DFT results

When ordered In0.25Ga0.25Al0.5N in No. 12 (under an applied pressure of 4 GPa) is calculated with r²SCAN, the frequency of the lowest Γ-point optical mode (negative values denote imaginary frequencies) is 151.6 1/cm.
We ran r2SCAN+D3(BJ) on HfSe3 in P21/m (-1% biaxial strain in the (001) plane) and found that its frequency of the lowest Γ-point optical mode (negative values denote imaginary frequencies) is 48.62 1/cm.